Calculated properties

Ti₂Mo₃ [C2/m] by PET-OMAD-S (machine-learned potential) => cell volume (10 atoms) 154.0 Å³
Sn4CdSTe4 [R3m] by PBE0 => conventional cell volume (hexagonal axes) 889.5 Å³, number of formula units Z 3
Re6Ni7B6 [R-3m] by r²SCAN => volume of the conventional unit cell (hexagonal axes, 114 atoms) 1277 Å³, volume per atom 11.20 Å³
HfVTa₄Nb₄ [P1̄] by GGA-PBEsol => volume of the unit cell 175.0 Å³, number of formula units Z 1
Cu₃TaSe₃Te [R3m] by optB88-vdW => unit-cell volume (hexagonal axes, Z = 3) 582.9 Å³, volume per atom 24.29 Å³
rhombohedral Sb by MS2 => cell volume V (hexagonal axes, 6 atoms) 175.9 Å³, volume per atom 29.31 Å³
TiO₂ [P3₂21] by DFT-LDA => unit cell volume 171.8 Å³, number of formula units Z 3
CdZn4S3Te2 [Imm2] by PET-OMAD-S+D3(BJ) (machine-learned potential) => conventional cell volume 456.2 Å³, number of formula units Z 2
EuBeSi [P6₃/mmc] by r²SCAN => unit-cell volume (6 atoms) 117.9 Å³
CuAgIn₂S₄ [I4̄] by PET-OMAD-S (machine-learned potential) => unit cell volume 356.3 Å³, number of atoms in the cell 16, volume per atom 22.27 Å³
Ga₂Al₃PSb₃As [C2] by MACE-MPA-0 (machine-learned potential) => unit cell volume 1056 Å³, number of formula units Z 4
Ti₂PtS₄Se₂ [P3m1] by r2SCAN+rVV10 => cell volume V 182.9 Å³, number of atoms in the cell 9
PbSiGeC [I2₁2₁2₁] by PET-OMat-S (machine-learned potential) => unit-cell volume 315.2 Å³, number of atoms in the cell 16
Al(NO3)2F [P4bm] by r2SCAN+rVV10 => unit cell volume (Z = 2) 233.4 Å³, volume per atom 11.67 Å³
CaCd₃Zn [I4mm] by SevenNet-0 (machine-learned potential) => unit cell volume (10 atoms) 243.4 Å³
Hf₈AlGa₃ [P422] by SevenNet-l3i5 (machine-learned potential) => volume of the conventional unit cell (12 atoms) 239.5 Å³